First-principles data

1. Cu2Hg0.25Fe0.75GeS4 (I-42m, No. 121), randomly substituted solid solution: r2SCAN average magnitude of the local Fe spin moment (atomic spheres) 3.22 μB